At the PBEsol level, Zr2Cu2GaAl (P-6m2) shows a basal-plane ρλ of 14.34 10⁻¹⁶ Ω m², a ρ0λ along c of 8.897 10⁻¹⁶ Ω m², a Hill-averaged Poisson ratio of 0.273, an isotropic aggregate VP of 5.670 km/s, a transverse sound velocity vt of the polycrystalline aggregate of 3.169 km/s and a θD^el of 414.4 K. At the GAM level, TiAuAl intermetallic (P-6m2, No. 187) shows a basal-plane ρλ of 21.25 10⁻¹⁶ Ω m² and a ρ0λ along c of 7.648 10⁻¹⁶ Ω m².